Simulation summary

Ge2 O3 (R-3, No. 148); r2SCAN+rVV10 shifted to the HSE06 gap; direct absorption edge (α = 1 μm⁻¹) 4.61 eV; computed absorption onset energy minus bandgap 0.72 eV; direct absorption edge (α = 10 μm⁻¹) 4.65 eV; linear absorption coefficient (direct transitions, 589 nm) 0.00 per μm; ideal solar cell efficiency for a 0.5 μm thick absorber with direct absorption only 0.0 %
Co1 Fe1 Si2 Y1 (I-4m2, No. 119); DFT-r2SCAN; volume per atom 14.7 Å³/atom
In2 Sb4 Sn1 Zn1 (110) surface (I-42m, No. 121), ZnSnSb2 termination above Sb, from the bulk band edges; DFT-HSE06; E_vac − E_VBM 4.84 eV
CuSnSb (F-43m), (110) surface, 11.4 Å film; DFT-r2SCAN; work function 4.40 eV
double perovskite Sr2NdTaO6, vacancy on the Ta sublattice, defect formation energy minimized over growth conditions; r2SCAN with HSE06 band edges; defect formation energy with EF halfway between the VBM and CBM 4.71 eV
SrSiO3 (Pm-3m); DFT-r2SCAN; mean phonon frequency ⟨ω⟩ for Sr atoms 187 cm^-1; mean phonon frequency ⟨ω⟩ for Si atoms 428 cm^-1; mean phonon frequency ⟨ω⟩ for O atoms 470 cm^-1
I4/mcm Cr5B3(112) on P63mc ZnS(10-10) [4H polytype]; r2SCAN+rVV10; shortest interfacial contact distance 2.28 angstrom; interface dipole -0.51 eV
Ta2Co/c-BN(001) Schottky junction; r2SCAN with HSE06 band edges (remark: this method failed its lab check); n-type SBH 3.06 eV; p-type SBH 2.72 eV
MoSi2-type Ti2Pd, T = 300 K; DFT-r2SCAN; percentage ratio of third-order to harmonic forces under classical thermal sampling 12; percentage of the inverse lifetime of heat-carrying phonons due to four-phonon collisions 8; wave-like tunneling share of κL in percent 1
Ag1 Ga1 S2 (111) surface (Fd-3m, No. 227); DFT-r2SCAN; surface energy σ 0.25 J/m²
Ag1 In3 Y3 (C2/m, No. 12); DFT-r2SCAN; volume per atom 26.4 Å³/atom
La2PBr2 (P-3m1); r2SCAN+rVV10; distance between the nearest lanthanum and phosphorus atoms 2.95 angstrom; distance between the nearest lanthanum and bromine atoms 3.08 angstrom
La6Ag2O (P21/c); DFT-r2SCAN; formation energy -0.76 eV atom⁻¹
Cs3 Rb1 S8 Sc4 (R3m, No. 160); DFT-r2SCAN; CBM effective mass 0.66 mₑ
As1 Ir1 S1 (Pmn2_1, No. 31); revTPSS; hole effective mass (harmonic mean over directions) 0.444 mₑ
F-43m AlP(111)A/Fm-3m Na2O(111) stack; r2SCAN+rVV10 with HSE06 band edges; valence band lineup (AlP measured from Na2O) 2.84 eV; conduction band lineup (AlP measured from Na2O) 1.51 eV